First-principles data

crystal & space group & functional & volume of the conventional unit cell (hexagonal axes) [Å³] & number of formula units Z & volume per atom [Å³] \\
\hline
Sr2NH & R-3m & r2SCANh & 237.2 & 3 & 19.77 \\